Computed values

Task: estimate the HSE06 + spin-orbit coupling result for the junction between Si$_{0.0625}$Ge$_{0.9375}$ and Hg$_{0.5}$Zn$_{0.5}$S$_{0.9375}$Se$_{0.0625}$ on GaAs(110) (remark: this method failed a lab check: barrier for electrons).
Answer: CBO (Hg$_{0.5}$Zn$_{0.5}$S$_{0.9375}$Se$_{0.0625}$ − Si$_{0.0625}$Ge$_{0.9375}$) -0.494 eV

Task: estimate the HSE06 + spin-orbit coupling result for the junction between In$_{0.3125}$Ga$_{0.6875}$As$_{0.375}$Sb$_{0.625}$ and In$_{0.1875}$Al$_{0.8125}$As$_{0.25}$Sb$_{0.75}$ on InAs(001).
Answer: CBO (In$_{0.1875}$Al$_{0.8125}$As$_{0.25}$Sb$_{0.75}$ − In$_{0.3125}$Ga$_{0.6875}$As$_{0.375}$Sb$_{0.625}$) 0.834 eV, VBO (In$_{0.3125}$Ga$_{0.6875}$As$_{0.375}$Sb$_{0.625}$ − In$_{0.1875}$Al$_{0.8125}$As$_{0.25}$Sb$_{0.75}$) 0.319 eV, calculated energy gap of In$_{0.3125}$Ga$_{0.6875}$As$_{0.375}$Sb$_{0.625}$ 0.308 eV and calculated energy gap of In$_{0.1875}$Al$_{0.8125}$As$_{0.25}$Sb$_{0.75}$ 1.46 eV

Task: estimate the HSE06 + spin-orbit coupling result for the junction between germanium and In$_{0.0625}$Ga$_{0.9375}$As$_{0.875}$Sb$_{0.125}$ on GaAs(110) (remark: this method failed a lab check: barrier for electrons).
Answer: CBO (In$_{0.0625}$Ga$_{0.9375}$As$_{0.875}$Sb$_{0.125}$ − Ge) -0.054 eV

Task: estimate the HSE06 + spin-orbit coupling result for the junction between indium arsenide and gallium antimonide on InAs(001).
Answer: CBO (GaSb − InAs) 0.898 eV, VBO (InAs − GaSb) -0.588 eV, calculated energy gap of InAs 0.300 eV and calculated energy gap of GaSb 0.610 eV
Measurements on the interface of GaSb with InAs find a conduction band offset of 0.92 eV (in size) and a valence band offset of 0.51 eV (GaSb's edge is the higher).

Q: What does HSE06 + spin-orbit coupling give for the junction between cadmium sulfide and CdS$_{0.75}$Te$_{0.25}$ on InP(001)?
A: The CBO (CdS$_{0.75}$Te$_{0.25}$ − CdS) is 0.016 eV, the VBO (CdS − CdS$_{0.75}$Te$_{0.25}$) is -0.754 eV, the calculated energy gap of CdS is 2.092 eV and the calculated energy gap of CdS$_{0.75}$Te$_{0.25}$ is 1.353 eV.

Task: estimate the HSE06 + spin-orbit coupling result for the junction between Si$_{0.625}$Ge$_{0.3125}$Sn$_{0.0625}$ and Si$_{0.75}$Ge$_{0.125}$Sn$_{0.125}$ on Ge(001).
Answer: CBO (Si$_{0.75}$Ge$_{0.125}$Sn$_{0.125}$ − Si$_{0.625}$Ge$_{0.3125}$Sn$_{0.0625}$) -0.021 eV, VBO (Si$_{0.625}$Ge$_{0.3125}$Sn$_{0.0625}$ − Si$_{0.75}$Ge$_{0.125}$Sn$_{0.125}$) 0.015 eV, calculated energy gap of Si$_{0.625}$Ge$_{0.3125}$Sn$_{0.0625}$ 0.690 eV and calculated energy gap of Si$_{0.75}$Ge$_{0.125}$Sn$_{0.125}$ 0.684 eV

Q: What does HSE06 + spin-orbit coupling give for the junction between In$_{0.0625}$Al$_{0.9375}$P and AlAs$_{0.4375}$P$_{0.5625}$ on GaP(001)?
A: The CBO (AlAs$_{0.4375}$P$_{0.5625}$ − In$_{0.0625}$Al$_{0.9375}$P) is 0.005 eV, the VBO (In$_{0.0625}$Al$_{0.9375}$P − AlAs$_{0.4375}$P$_{0.5625}$) is -0.283 eV, the calculated energy gap of In$_{0.0625}$Al$_{0.9375}$P is 2.150 eV and the calculated energy gap of AlAs$_{0.4375}$P$_{0.5625}$ is 1.872 eV.

Q: What does HSE06 + spin-orbit coupling give for MgS/GaAs on GaAs(110) (remark: this method failed a lab check: barrier for electrons)?
A: The CBO (GaAs − MgS) is -0.532 eV.

Task: estimate the HSE06 + spin-orbit coupling result for the junction between zinc telluride and Hg$_{0.5}$Cd$_{0.25}$Mg$_{0.25}$Se on GaSb(001).
Answer: CBO (Hg$_{0.5}$Cd$_{0.25}$Mg$_{0.25}$Se − ZnTe) -1.589 eV, VBO (ZnTe − Hg$_{0.5}$Cd$_{0.25}$Mg$_{0.25}$Se) 0.589 eV, calculated energy gap of ZnTe 1.959 eV and calculated energy gap of Hg$_{0.5}$Cd$_{0.25}$Mg$_{0.25}$Se 0.959 eV

Task: estimate the HSE06 + spin-orbit coupling result for the junction between aluminum antimonide and InAs$_{0.875}$Sb$_{0.125}$ on GaSb(001).
Answer: CBO (InAs$_{0.875}$Sb$_{0.125}$ − AlSb) -1.377 eV, VBO (AlSb − InAs$_{0.875}$Sb$_{0.125}$) 0.056 eV, calculated energy gap of AlSb 1.456 eV and calculated energy gap of InAs$_{0.875}$Sb$_{0.125}$ 0.135 eV

Q: What does HSE06 + spin-orbit coupling give for the junction between gallium antimonide and In$_{0.0625}$Al$_{0.8125}$Ga$_{0.125}$Sb on GaSb(001)?
A: The CBO (In$_{0.0625}$Al$_{0.8125}$Ga$_{0.125}$Sb − GaSb) is 0.416 eV, the VBO (GaSb − In$_{0.0625}$Al$_{0.8125}$Ga$_{0.125}$Sb) is 0.335 eV, the calculated energy gap of GaSb is 0.589 eV and the calculated energy gap of In$_{0.0625}$Al$_{0.8125}$Ga$_{0.125}$Sb is 1.340 eV.

Task: estimate the HSE06 + spin-orbit coupling result for the junction between In$_{0.25}$Ga$_{0.75}$Sb and Al$_{0.375}$Ga$_{0.625}$Sb on GaSb(001).
Answer: CBO (Al$_{0.375}$Ga$_{0.625}$Sb − In$_{0.25}$Ga$_{0.75}$Sb) 0.415 eV, VBO (In$_{0.25}$Ga$_{0.75}$Sb − Al$_{0.375}$Ga$_{0.625}$Sb) 0.243 eV, calculated energy gap of In$_{0.25}$Ga$_{0.75}$Sb 0.400 eV and calculated energy gap of Al$_{0.375}$Ga$_{0.625}$Sb 1.06 eV